DFT results

Task: estimate the r²SCAN result for the yttrium nickel gold germanide Y2Ni3AuGe4 in P-4m2.
Answer: absorption of a small sphere in water (400 to 700 nm) 19 μm²/μm³ and absorption of a small sphere in water (700 to 1350 nm) 6.6 μm²/μm³